At the r2SCAN+U level, K2PbNi(NO2)6 [Fm-3] shows an upper limit of the phonon spectrum of 1398 1/cm, an arithmetic mean of the phonon frequencies of 457 1/cm, a Debye temperature Θ_D based on the mean phonon frequency ⟨ω⟩ of 876 K, a maximum phonon gap of 488 1/cm, a zero-point energy of 84.9 meV atom⁻¹ and a specific isochoric heat capacity c_v at T = 298 K of 0.626 J/g·K.
According to r²SCAN, AgMgPt2O6 [Cmmm] has an upper limit of the phonon spectrum of 721 1/cm, a highest zone-center longitudinal optical phonon frequency of 699 1/cm, an arithmetic mean of the phonon frequencies of 377 1/cm, a Debye temperature Θ_D based on the mean phonon frequency ⟨ω⟩ of 723 K, a maximum phonon gap of 0 1/cm and a zero-point energy of 70.1 meV atom⁻¹.